Calculated properties

According to r2SCAN, tetragonal LaNiBN in P4/nmm has a unit cell volume (8 atoms) of 103.8 Å³. According to PBE, B2 RuAl in Pm-3m has a cell volume V of 27.20 Å³ and a number of formula units Z of 1. According to HSE03, cubic ordered Hf0.75Ti0.25C in Pm-3m has a unit-cell volume of 95.57 Å³ and a number of atoms in the cell of 8. At the SevenNet-l3i5 (machine-learned potential) level, orthorhombic Rb2MnTe2 in Ibam shows a unit cell volume of 821.4 Å³ and a number of atoms in the cell of 20. At the r2SCAN+rVV10 level, orthorhombic Na2UO4 (sodium monouranate) in Cmmm shows a unit cell volume (14 atoms) of 220.8 Å³. According to PBEsol, trigonal CsRb(BF4)F in P3m1 has a unit cell volume of 148.2 Å³ and a number of formula units Z of 1. According to r2SCAN, Al2O3 in R3m has a unit-cell volume (hexagonal axes, 15 atoms) of 135.2 Å³. At the GAM level, monoclinic Au4In4Te7Se in Cm shows a unit cell volume of 1239 Å³ and a number of formula units Z of 2. According to r2SCAN, rhombohedral Ag7VF12 in R-3 has a conventional cell volume (hexagonal axes, Z = 3) of 902.4 Å³ and a volume per atom of 15.04 Å³. According to PBE0, cubic Ba2FeTaO6 (barium iron tantalate) in Fm-3m (remark: not the ground state) has a unit cell volume (Z = 4) of 530.8 Å³. At the r2SCAN level, orthorhombic Ca2LaAu in Pmn21 shows a unit cell volume (Z = 4) of 527.7 Å³. According to revTPSS, hexagonal RbAlSbH in P63mc has a cell volume of 221.1 Å³ and a number of atoms in the cell of 8. At the r2SCAN level, orthorhombic Ga3Al2P3Sb2 in Imm2 shows a cell volume of 469.8 Å³ and a number of atoms in the cell of 20. At the r2SCAN level, URuGa5 in P4/mmm (remark: not the ground state; doubtful) shows a unit cell volume (Z = 1) of 126.8 Å³ and a volume per atom of 18.11 Å³. At the PET-OMAD-S (machine-learned potential) level, HfMoN in I-4m2 shows a unit cell volume of 158.0 Å³, a number of formula units Z of 4 and a volume per atom of 13.16 Å³. According to r2SCAN+rVV10, cubic BaTaO3 in Pm-3m has a unit-cell volume (Z = 1) of 68.19 Å³ and a volume per atom of 13.64 Å³. According to r2SCAN, monoclinic Ba2CuGaS4 in P21/m has a unit cell volume (16 atoms) of 389.6 Å³. According to r2SCAN+rVV10, tetragonal K5LaBi4Te10 in I41/a has a volume of the unit cell (Z = 8) of 5835 Å³ and a volume per atom of 36.47 Å³. At the HSE06 level, triclinic RbCdIrBrCl5 in P1 shows a unit cell volume (9 atoms) of 279.5 Å³ and a volume per atom of 31.05 Å³. According to PBEsol, LiAlO2 in P41212 has a volume of the unit cell (16 atoms) of 166.7 Å³. According to r2SCAN, Mg3HgSSe3 in Amm2 has a unit cell volume of 418.1 Å³ and a number of atoms in the cell of 16. At the r2SCAN+D3(BJ)+SOC level, orthorhombic TaNbGe in Fmmm shows a volume of the conventional unit cell (24 atoms) of 399.5 Å³ and a volume per atom of 16.65 Å³. At the MACE-MPA-0 (machine-learned potential) level, rhombohedral CsScO2 in R-3m shows a volume of the unit cell (hexagonal axes, Z = 3) of 199.4 Å³. At the HSE06 level, orthorhombic Ni3O4 in Cmmm shows a unit cell volume of 138.3 Å³, a number of formula units Z of 2 and a volume per atom of 9.880 Å³.